Simulation summary

| Formula | Space group | System | Method | DMFT-calculated electronic gap of the paramagnet [eV] | Largest long-lived local moment along one axis in paramagnetic DMFT [μB] | Largest DMFT instantaneous on-site magnetic moment (z component) [μB] |
|---|---|---|---|---|---|---|
| Mn2FeSi | F-43m | double counting: fixed, kelvin: 600 | PBEsol+DMFT at 600 K with a fixed double counting, paramagnetic | 0.0 | 2.5 | 2.90 |